First-principles data

Q: What does DFT-LDA give for Ge2SiC [Cm]?
A: The volume of the conventional unit cell is 267.5 Å³, the number of atoms in the cell is 16 and the volume per atom is 16.72 Å³.

Task: estimate the r²SCAN result for 211 MAX phase V2AlC.
Answer: unit-cell volume 94.62 Å³, number of formula units Z 2 and volume per atom 11.83 Å³

Q: What does optPBE-vdW give for Mo2CuRh [I4/mmm]?
A: The cell volume is 116.0 Å³, the number of atoms in the cell is 8 and the volume per atom is 14.49 Å³.

Q: What does r²SCAN give for Cu6BeAl [Fm-3m]?
A: The volume of the unit cell (32 atoms) is 365.8 Å³ and the volume per atom is 11.43 Å³.

Q: What does r²SCAN give for Mo4CdGeC2 [Amm2]?
A: The conventional cell volume is 222.0 Å³ and the number of atoms in the cell is 16.

Q: What does r²SCAN give for Nb2V2GeSi [P4mm]?
A: The unit cell volume is 89.95 Å³, the number of formula units Z is 1 and the volume per atom is 14.99 Å³.

Task: estimate the PET-OMAD-S (machine-learned potential) result for HfSiC2 [P3m1].
Answer: unit cell volume (4 atoms) 52.13 Å³

Q: What does HSE06+D3(BJ) give for W2C3 [P63/mmc]?
A: The cell volume V is 92.20 Å³, the number of formula units Z is 2 and the volume per atom is 9.220 Å³.

Task: estimate the r²SCAN+rVV10 result for Cs2Sr3Si4Te4O24 [R-3].
Answer: cell volume (hexagonal axes, Z = 3) 1590 Å³ and volume per atom 14.32 Å³

Task: estimate the r²SCAN result for Cs3Bi2Br9 perovskite.
Answer: cell volume 556.5 Å³ and number of formula units Z 1

Task: estimate the r²SCAN result for Hf3VCN3 [Pmmm] (remark: doubtful).
Answer: unit cell volume 90.94 Å³ and number of formula units Z 1

Q: What does GGA-PBE give for MgIrSb [F-43m]?
A: The conventional cell volume is 246.6 Å³, the number of atoms in the cell is 12 and the volume per atom is 20.55 Å³.

Q: What does rVV10 give for C2HgN2Te2 [P21/c]?
A: The cell volume V (Z = 2) is 361.8 Å³.

Q: What does r²SCAN+rVV10 give for Zn2GaTe4 [I-42m]?
A: The cell volume (14 atoms) is 409.5 Å³ and the volume per atom is 29.25 Å³.

Q: What does CAM-B3LYP give for Sr3Ti2ZrO9 [P-3m1]?
A: The volume of the unit cell (Z = 1) is 189.0 Å³.

Q: What does r²SCAN give for Al3SbO7 [R3m]?
A: The unit cell volume (hexagonal axes, 33 atoms) is 370.2 Å³ and the volume per atom is 11.22 Å³.